Calculated properties

## CuAl₄InO₈ [R3m]
DFT (r2SCAN) results
remark: doubtful
orientationally averaged effective hole mass (harmonic average): 5.497 m_e

## C₈H₁₄O₄ [P1]
r²SCAN+D3(BJ) results
remark: doubtful
orientationally averaged effective hole mass (harmonic average): 3.893 m_e

## Si₂HCl₅ [P2₁/c], +3.6% axial strain in the [001] direction
DFT (LDA) results
orientationally averaged effective hole mass (harmonic average): 3.220 m_e

## chalcopyrite CuAlTe₂
GLLB-SC results
orientationally averaged effective hole mass (harmonic average): 0.364 m_e

## CaGa₄P₄S [R3m]
DFT (r2SCAN) results
orientationally averaged effective hole mass (harmonic average): 0.281 m_e

## CdClI [P2₁/m], +1.2% axial strain in the [001] direction
GLLB-SC results
remark: doubtful
orientationally averaged effective hole mass (harmonic average): 0.767 m_e

## cubic SrSnO₃
DFT (PBEsol) results
remark: doubtful
orientationally averaged effective hole mass (harmonic average): 0.991 m_e

## BeCdSnSiP₄ [I4̄]
DFT (r2SCAN) results
orientationally averaged effective hole mass (harmonic average): 0.262 m_e
highest Γ-point phonon frequency of the simulation cell: 506.4 1/cm
E_mix (ref. BeCdSn₂P₄ and BeCdSi₂P₄, both I4̄): 30.57 meV atom⁻¹

## SrSnF₆ [R3̄m]
DFT (PBEsol) results
remark: doubtful
orientationally averaged effective hole mass (harmonic average): 2.695 m_e

## K₂AlH₅ [P4/mmm]
DFT (r2SCAN) results
orientationally averaged effective hole mass (harmonic average): 0.964 m_e

## SnPbGeTe₃ [Cc]
WC results
remark: doubtful
orientationally averaged effective hole mass (harmonic average): 0.133 m_e

## NaAgGa₂S₂Te₂ [C2]
DFT (r2SCAN) results
orientationally averaged effective hole mass (harmonic average): 0.384 m_e

## CuIn₄AlTe₈ [P4̄2m]
PBEsol+D3(BJ) results
remark: doubtful
orientationally averaged effective hole mass (harmonic average): 0.198 m_e

## Cd₄SSe₂Te [Pmm2]
DFT (LDA) results
remark: doubtful: the gap is so narrow that the bands may be inverted
orientationally averaged effective hole mass (harmonic average): 0.083 m_e

## Li₂BaSiSSe₃ [Cm]
hybrid DFT (HSE06) results
orientationally averaged effective hole mass (harmonic average): 0.699 m_e

## La₂PdZnO₆ [R3̄]
DFT (r2SCAN) results
orientationally averaged effective hole mass (harmonic average): 2.408 m_e

## MgCdIn4Se8 [R3m]
hybrid DFT (HSE06) results
remark: doubtful
orientationally averaged effective hole mass (harmonic average): 0.665 m_e

## Zn₃TeN₄ [I4̄2m]
DFT (PBEsol) results
orientationally averaged effective hole mass (harmonic average): 0.144 m_e
Hill shear modulus: 67.83 GPa
isotropic Young's modulus in the Voigt–Reuss–Hill (VRH) scheme: 176.6 GPa
elastic modulus C11: 198.7 GPa
elastic modulus C12: 123.0 GPa

## CaTlInPbI₆ [R3]
DFT (r2SCAN) results
remark: doubtful
orientationally averaged effective hole mass (harmonic average): 4.983 m_e

## Cs3KAg2As2 [Pm]
TPSS results
orientationally averaged effective hole mass (harmonic average): 1.925 m_e

## Li₆Cl₂I₃Br [P1]
DFT (PBEsol) results
orientationally averaged effective hole mass (harmonic average): 1.113 m_e
Hill shear modulus: 6.14 GPa
isotropic Young's modulus in the Voigt–Reuss–Hill (VRH) scheme: 16.67 GPa
highest Γ-point phonon frequency of the simulation cell: 371.1 1/cm
E_mix (ref. Li₃ClI₂ and Li₃ClBr₂, both Imm2): 2.560 meV atom⁻¹
ν_VRH: 0.357

## Ga₄AlP₅ [I4̄m2]
TASK results
orientationally averaged effective hole mass (harmonic average): 0.272 m_e

## SiC₂N₄ [Pn3̄m], +3% biaxial strain in (001), no Poisson relaxation
DFT (r2SCAN) results
remark: doubtful
orientationally averaged effective hole mass (harmonic average): 0.911 m_e

## MgI₂, two-dimensional structure
DFT (r2SCAN) results
orientationally averaged effective hole mass (harmonic average): 0.641 m_e